| Formula | Space group | Case | Functional | Remark | Result |
|---|---|---|---|---|---|
| CsRb(NO3)2 | C2/c, no. 15 | - | r²SCAN | - | E_hull 13 meV per atom; cohesive energy of the solid 3.86 eV per atom; ρ_calc 2.86 g/cm3 |
| TaW2Mo | F-43m | (110) surface, 4.5 Å film | HSE | - | work function 4.52 eV |
| In2RuMoSe6 | P-1 | - | r2SCAN+rVV10 | - | net magnetization 0.00 μB/atom |
| Cu2CrS4 | P-42m | - | r2SCAN+rVV10 | - | conduction-band effective mass 2.60 m_e |
| Ca2Au3GaGe4 | P-4m2, no. 115 | - | r²SCAN | - | average Bader volume of Ca 14.4 Å³; average Bader volume of Au 25.9 Å³; average Bader volume of Ga 17.2 Å³; average Bader volume of Ge 19.8 Å³ |
| SrAg11Zn | C2/m | - | r²SCAN | - | stiffness matrix element C11 126 GPa; stiffness matrix element C12 63.5 GPa; stiffness matrix element C13 61.8 GPa; stiffness matrix element C22 114 GPa; stiffness matrix element C23 77.5 GPa; stiffness matrix element C33 105 GPa |
| Cu2GeSiTe4 | Fmm2 | - | r2SCAN+rVV10 | - | stiffness matrix element C11 65.3 GPa; stiffness matrix element C12 33.7 GPa; stiffness matrix element C13 27.6 GPa; stiffness matrix element C22 114 GPa; stiffness matrix element C23 47.7 GPa; stiffness matrix element C33 46.0 GPa |
| Ba2Pt4CuGa3 | P-4m2, no. 115 | - | r²SCAN | - | N(E_F) including spin-orbit coupling 0.46 per eV per atom |
| α-TiPt | - | - | r²SCAN | - | formation energy per atom -1.00 eV per atom |
| Ca2MgSbN | P4/mmm, no. 123 | electrons in the conduction band | HSE06 + spin-orbit coupling | - | thermopower at 600 K for a doping level of 1e+18 cm⁻³ 11 μV/K; thermopower at 600 K for a doping level of 1e+19 cm⁻³ -76 μV/K; thermopower at 600 K for a doping level of 1e+20 cm⁻³ -59 μV/K |
| CaPtSn4 | P21/m | - | r²SCAN | - | real part of the relative permittivity at 633 nm -11; imaginary part of the dielectric function at 633 nm 23 |
| bilayer with PdS2 on top of MoTeSe | - | - | r2SCAN+rVV10 | - | E_bind 16.88 meV/Å²; interfacial distance 3.288 Å; interface dipole barrier -0.048 eV |
| Mg3B4O | R-3m, no. 166 | - | r²SCAN | - | formation energy per atom -0.85 eV per atom |
| YPt5Sn2 | Immm, no. 71 | - | r²SCAN | - | theoretical electronic band gap 0.00 eV |
| Gd6PuO12 | R-3 | - | r2SCAN+U | - | magnitude of the Gd spin magnetic moment with spin-orbit coupling 6.80 μ_B; magnitude of the Pu spin magnetic moment with spin-orbit coupling 2.00 μ_B |
| TlCaMnCl5 | C2/c, no. 15 | - | r2SCAN+U+rVV10 | - | E_hull 63 meV per atom; ρ_calc 3.39 g/cm3; SOC-corrected formation energy -1.863 eV per atom |
| β-Mn2V2O7 | C2/m | (110) surface, ending in O over O and Mn | r2SCAN+U | - | specific surface energy 0.58 J/m^2 |
| Hf2PtSe4Te2 | Cm | - | rev-vdW-DF2 | - | cell volume per atom 25.8 Å^3/atom |
| ZnSe | - | vacancy-aluminum pair (V_Se–Al_Zn) | HSE | the host may rearrange around Al_Zn–v_Se(-1) | net spin moment at charge -1 0 μ_B |
| Y2O3 (110)/CaCN2 (01-12) stack | - | - | r2SCAN+rVV10 | - | work of separation (WoS) 1.53 J/m^2; shortest nearest-neighbour distance across the interface 2.32 Å; potential step due to the interface dipole -1.00 eV |
| YNiGe | P63/mmc, no. 194 | - | MS-B86bl | - | cell volume per atom 18.3 Å^3/atom |
| Ti3RhPt2 | P4/mmm, no. 123 | - | r²SCAN | - | stiffness matrix element C11 359 GPa; stiffness matrix element C12 97.4 GPa; stiffness matrix element C13 156 GPa; stiffness matrix element C33 336 GPa; stiffness matrix element C44 84.6 GPa; stiffness matrix element C66 45.5 GPa |
| Sc3AlN4 | C2/m | +0.75% biaxial strain in the (001) plane | vdW-DF2 | - | cell volume per atom 11.4 Å^3/atom |
| Li2SrMnCl8 | P-1, no. 2 | - | r2SCAN+U+rVV10 | - | cell volume per atom 23.4 Å^3/atom |